## wurtsalt ZrZnN2(11-20) surface
r2SCAN+rVV10 results
surface energy: 1.85 J/m²

## L12 Co3Ta(110) surface in #221, outermost layer a half layer of Co, subsurface TaCo
r2SCAN meta-GGA results
outer atoms move out from slab middle (Co): -0.20 Å

## GaNi2Hf2Sb in #122
r2SCAN meta-GGA results
mean Bader charge (Hf): 1.62 e
mean Bader charge (Ni): -1.15 e
mean Bader charge (Ga): -0.35 e
mean Bader charge (Sb): -0.58 e

## In2Co in #225
GGA-PBEsol results
density of states within about 0.2 eV of the Fermi level: 0.783 states/eV per atom
mean Fermi velocity: 5.256 10⁵ m/s
shear modulus (Hill average): 40.06 GPa
Young's modulus (Hill average): 105.9 GPa
elastic constant C11: 161.6 GPa
elastic constant C12: 67.63 GPa